Simulation summary

Na₂SnO₃ in C2/m by DFT (PBE) -> magnetic moment 0.00 μB/formula unit